Simulation summary

compound; space group; functional; result
Pd4SnSb; Pnma; r²SCAN; unit cell volume (24 atoms) 411.8 Å³
NbAlB4; P6/mmm; r²SCAN; "unit cell volume (6 atoms) 53.10 Å³; volume per atom 8.850 Å³"
Ca2Ni9ZnH; Cmm2; r²SCAN; unit cell volume (Z = 2) 332.8 Å³
Rb2Bi2S3F2; C2/m; r²SCAN+rVV10; "unit cell volume (18 atoms) 445.3 Å³; volume per atom 24.74 Å³"
PbFCl-type lanthanum oxyiodide; P4/nmm, No. 129; GGA-PBE; "unit cell volume 179.6 Å³; number of atoms in the cell 6"
Mg3FeCl8; C2/m; r²SCAN+U+rVV10; "unit cell volume 528.2 Å³; number of atoms in the cell 24"
F4 Na2 Sr1; I4_1/amd, No. 141; r²SCAN; "unit cell volume 395.9 Å³; number of atoms in the cell 28; volume per atom 14.14 Å³"
Al4 Ga1 P1 Sb4; Imm2, No. 44; r²SCAN; "unit cell volume (20 atoms) 547.9 Å³; volume per atom 27.39 Å³"
Si11 Sn1; Pmm2, No. 25; GGA-PBE; unit cell volume (12 atoms) 258.8 Å³
Al3 As3 Ga1 Sb1; Pmm2, No. 25; DFT-LDA; unit cell volume (8 atoms) 189.3 Å³
Ca1 Cd1 Mg1 Zn2; I-4m2, No. 119; SG4; "unit cell volume (10 atoms) 213.6 Å³; volume per atom 21.36 Å³"
potassium tetraiodoaurate; P2_1/c, No. 14; PET-OMAD-S (machine-learned potential); "unit cell volume 918.7 Å³; number of formula units Z 4"
Al1 La1 N4 Sc2; Cmcm, No. 63; r²SCAN+rVV10; "unit cell volume 403.2 Å³; number of atoms in the cell 32"
K3 O12 Ta4; Im-3m, No. 229; r²SCAN; unit cell volume (Z = 2) 502.7 Å³
Ti2W3Ni; P4/mmm; r²SCAN; "unit cell volume (Z = 1) 90.54 Å³; volume per atom 15.09 Å³"
O1 S7 Si4; P1, No. 1; HISS; "unit cell volume 255.1 Å³; number of formula units Z 1; volume per atom 21.26 Å³"
Cd1 S2 Sn1; P-6m2, No. 187; vdW-DF2; "unit cell volume 270.7 Å³; number of formula units Z 2"
Cl1 F1 H4 Na6; C2/m, No. 12; r²SCAN+D3(BJ); "unit cell volume (Z = 2) 352.3 Å³; volume per atom 14.68 Å³"
sodium manganese dioxide; P2_1/c, No. 14; r²SCAN+U; "unit cell volume 85.12 Å³; number of atoms in the cell 8"
Mn4 Pt1 Rh3; R-3m, No. 166; r²SCAN; "unit cell volume (hexagonal axes, 24 atoms) 342.7 Å³; volume per atom 14.28 Å³"
beryllium orthovanadate; C2, No. 5; r²SCAN; "unit cell volume (26 atoms) 252.7 Å³; volume per atom 9.720 Å³"
Ge1 Mg2 O6 Sn1; Cc, No. 9; SevenNet-l3i5+D3(BJ) (machine-learned potential); "unit cell volume 515.5 Å³; number of atoms in the cell 40"
Al1 As1 Bi1 In1; P222_1, No. 17; DFT-LDA; unit cell volume (8 atoms) 233.7 Å³
As2 S1 Se2; C2/m, No. 12; rVV10; "unit cell volume 487.9 Å³; number of formula units Z 4"
Co4Al3Sn; P4/mmm; DFT-LDA; "unit cell volume (8 atoms) 94.66 Å³; volume per atom 11.83 Å³"
Cr1 F1 O3 Se1; P-1, No. 2; r²SCAN+U; unit cell volume (Z = 2) 147.1 Å³
Ag1 Mn1 Te2; P1, No. 1; r²SCAN+rVV10; "unit cell volume 213.8 Å³; number of formula units Z 2"
In3 Pt12 Zn1; P4/mmm, No. 123; r²SCAN; unit cell volume (Z = 1) 253.1 Å³
Ag2 S2 Sr1; P-3m1, No. 164; HSE; unit cell volume (5 atoms) 112.2 Å³
Hg1 Mg2 O3; P4_2/mmc, No. 131; r²SCAN; "unit cell volume 202.9 Å³; number of atoms in the cell 12"
Nb3 Ni2; P6_3/mmc, No. 194; HSE; unit cell volume (10 atoms) 162.4 Å³
F3 Sn1 Tl1; R3c, No. 161; r²SCAN; "unit cell volume (hexagonal axes) 615.9 Å³; number of atoms in the cell 30; volume per atom 20.53 Å³"